Calculated properties

LuAP perovskite, (121) surface by r2SCAN+rVV10 → E_vac − E_VBM 6.67 eV
Cs2LiV3F12 in R-3m by r2SCAN+U → average volume per atom 15.4 Å^3/atom
ScPb2NbO6 in Amm2 by r2SCAN → harmonic mean of the directional hole effective masses 0.649 m_0
NaRuO3 in Pnma by r2SCAN → computed Eg (direct) 0.38 eV
scandium aluminate in R-3 by HSE06 → computed Eg (direct) 6.47 eV
ThCr2Si2-type SmCo2P2 by r2SCAN → formation enthalpy -1.02 eV per atom
Na3TlCl4 in Pm-3m by r2SCAN → ρ_calc 3.27 g/cm³, energy relative to competing phases 79 meV/atom
dolomite CaMgC2O6 in R-3, at 12 GPa by PBEsol → lattice constant a 4.731 Å, lattice parameter c 14.82 Å, ρ_calc 3.197 g/cm³, average distance from each atom to its closest neighbor 1.455 Å, d_min(Ca–first shell) 2.280 Å, longest Ca bond length in the first coordination shell 2.280 Å; vs experiment: CaMgC2O6 (dolomite, R-3) at ambient pressure: a = 4.813, c = 16.022 Å, density 2.87 g/cm³ (from specific gravity)
O3-sodium cobalt oxide, +2.4% uniaxial deformation along [1-100] by PBEsol → strain energy Es 4.557 meV/atom, uniaxial tensile stress (negative in compression) 6.647 GPa
ThPo in Pm-3m by PBEsol → phonon-limited resistivity along the most conductive direction at 300 K 8.74 micro-ohm cm, resistivity anisotropy ρ_max/ρ_min 1.00
Li6NCl3 in R-3 by the Bethe-Salpeter equation (on r2SCAN's bands) → lowest singlet exciton binding energy from the Bethe–Salpeter equation 0.703 eV, energy of the first bright exciton relative to the lowest singlet exciton 0.000 meV, total oscillator strength of the lowest bright exciton 0.33 per nm³, exciton singlet–triplet splitting 116.5 meV
KPt2Se3 in R-3m, temperature: 300 by Boltzmann equation in PET-MAD, on a structure that the potential relaxed and DFT didn't → average phonon thermal conductivity at 300 K from Boltzmann transport with an ML potential 2.26 W/mK, lattice thermal conductivity (LTC) along the highest-LTC direction, MLFF-based BTE, 300 K 3.16 W/mK, lowest directional lattice thermal conductivity at 300 K from the Boltzmann transport equation with a machine-learning interatomic potential 0.47 W/mK, lattice thermal conductivity anisotropy ratio κ_max/κ_min at 300 K (BTE, machine-learned potential) 6.73, Tr(κL)/3 of the isotope-pure crystal at 300 K from the phonon Boltzmann equation with an ML interatomic potential 2.30 W/mK, mean relative phonon linewidth at 300 K (BTE, machine-learning potential) 1.6 %
sulvanite Cu3NbTe4 by DD-r2SCANH with spin-orbit coupling → Eg^dir − Eg (DD-r2SCANH) 0.58 eV
Hf3Zr3Ge2O16 in C2 by PBEsol → harmonic mean of the directional hole effective masses 1.918 m_0
LiBF4 in I-4 by r2SCAN → ε_inf 1.55, lowest Γ-point optical vibrational wavenumber 58 cm^-1, top of the phonon spectrum at Γ with the LO–TO correction applied 1150 cm^-1
CaNiAl2 in Cmcm by PBE → net magnetization 0.00 Bohr magnetons per atom